Computed values

With r²SCAN, we obtain for Nb6RhZn (I4/mmm) a unscreened plasma energy of free electrons of 3.79 eV, a least unscreened plasma energy over polarisations of 3.20 eV, a lowest plasmon of 11.63 eV, a plasmonic quality −ε1/ε2 at 633 nm of 0.16, a sunlight absorbed by an opaque piece of 34 % and a daylight through a 10 nm film of 14 %.